First-principles data

Zr6InC (space group R-3); r²SCAN; magnetic moment on the zirconium atom 0.06 Bohr magnetons